With PET-OMat-S+D3(BJ) (machine-learned potential), we obtain for 4H-GaSe (-2% uniaxial deformation along [11̄00]) an E_strained − E_unstrained of 2.660 meV atom⁻¹ and a σ (uniaxial, tension positive) of -1.798 GPa.